| Crystal | Symmetry | System | Functional | Remark | Result |
|---|---|---|---|---|---|
| rhombohedral FeNa2O6Re | No. 148 | - | r2SCAN+U | - | average Bader charge of Na 0.90 e; average Bader charge of Fe 1.99 e; average Bader charge of Re 3.14 e; average Bader charge of O -1.15 e |
| tetragonal Ir8Rh | No. 139 | - | DFT-r2SCAN | - | D(EF) with spin-orbit interaction 0.88 per eV per atom; cohesive energy with SOC 6.28 eV per atom |
| La4SnAs2Se | P2/m | - | r2SCAN+rVV10 | - | ρλ product along the least favorable axis 102 ×10⁻¹⁶ Ω m² |
| Ta2RuPt | P4/mmm | - | DFT-r2SCAN | - | absorptive part ε2 of the interband dielectric function averaged from 800 to 2500 nm 20 |
| monoclinic CuNb2Te4 | No. 6 | - | DFT-r2SCAN | - | 3d orbital population per Cu atom (occupied states) 9.8; normalized first moment of the occupied Cu 3d projected density of states about EF -2.70 eV; 4d orbital population per Nb atom (occupied states) 4.3; normalized first moment of the occupied Nb 4d projected density of states about EF -2.18 eV; 5s orbital population per Te atom (occupied states) 1.8; normalized first moment of the occupied Te 5s projected density of states about EF -11.46 eV |
| rhombohedral RuSi2Zr | No. 166 | - | PBEsol+DMFT | - | calculated band-gap energy 0.00 eV |
| Nb(110) on top of BaB2Se6(001) | - | - | r2SCAN+rVV10 | this method failed a lab check: work of separation | work of separation per unit area 2.51 J m-2 |
| CoNi14Ir | Amm2 | - | DFT-r2SCAN | - | D(EF) with spin-orbit interaction 1.12 per eV per atom; cohesive energy with SOC 4.67 eV per atom |
| hexagonal lanthanum oxide | No. 164 | Ge–Y complex (Ge_La–Y_La) | DFT-r2SCAN | - | pair binding energy for Ge_La[+] + Y_La[0] → (Ge_La-Y_La)[+] (positive means attraction) 0.15 eV |
| trigonal As4BaMg5 | No. 164 | native As interstitial, in the growth that favours it most | r2SCAN with HSE06 band edges | further charges may be stable | defect formation energy of the +1 charge state for EF at the valence band edge 0.96 eV; defect formation energy of the 0 charge state for EF at the valence band edge 1.77 eV; defect formation energy of the -1 charge state for EF at the valence band edge 2.40 eV |
| rhombohedral Ni7Pd(11-20) | No. 166 | 5.0 Å film | DFT-PBEsol | - | total magnetic moment per atom 0.67 Bohr magnetons per atom |
| tetragonal Ga8LaMn4 | No. 139 | - | DFT-r2SCAN | - | average atomic basin volume of lanthanum from Bader analysis 21.8 Å³; average atomic basin volume of manganese from Bader analysis 13.5 Å³; average atomic basin volume of gallium from Bader analysis 17.5 Å³ |
| Sc(0001) bonded to MgAl2O4(001) (spinel structure) | - | - | r2SCAN+rVV10 | this method failed its lab check | interface separation energy 1.41 J m-2; metal–substrate work of adhesion Wa (not exceeding 2σ_metal) 1.41 J m-2; Young contact angle θY 93 deg |
| tetragonal gallium arsenate | No. 109 | at 300 K | DFT-r2SCAN | - | force from third-order IFCs as % of that from second-order IFCs at classical thermal displacements 11; percent of heat-carrying phonon scattering due to four-phonon processes 5; wave-like tunneling share of κL in percent 4 |
| Mn2Ir4InAl | P4/mmm | - | PET-OMat-S (machine-learned potential) | - | heat of formation -0.36 eV per atom |
| NbN2F5 | Imm2 | - | r2SCAN+rVV10 | - | average Bader charge of Nb 3.12 e; average Bader charge of N 0.00 e; average Bader charge of F -0.63 e |
| triclinic copper selenite(01-1) | No. 2 | - | DFT-r2SCAN | - | γ_surf 0.23 J m-2 |
| tetragonal PRu2SiSr | No. 107 | - | HISS | - | calculated band-gap energy 0.00 eV |
| trigonal CaIrO6Pd | No. 163 | - | DFT-r2SCAN | - | u_rms,∥c(O, 298 K) 0.097 angstrom; rms displacement of O perpendicular to c at 298 K 0.083 angstrom |
| trigonal FeLa6S14Sn2 | No. 143 | - | DFT-r2SCAN | - | average electron effective mass 10.00 mₑ |
| WN2 | P6422 | (10-11) surface, 11.9 Å film | HISS | doubtful: it includes the strain energy of another functional's geometry | γ_surf 1.81 J m-2 |
| Li3TiF6 | C2/c | (310) surface, ending in Li over Li2F3, 3 F, Li and LiF2, from the bulk band edges | DFT-HSE06 | - | valence band maximum below the vacuum level 5.53 eV |
| cubic Co4Si4Y3 | No. 217 | - | DFT-r2SCAN | - | density of states at the Fermi level 0.39 per eV per atom |
| Hf5Ti2C7 | P-1 | O substituting for C (site 2 of 4), 1 in 14 | MACE-MPA-0 (machine-learned potential) | - | energy of substitution -4.04 eV |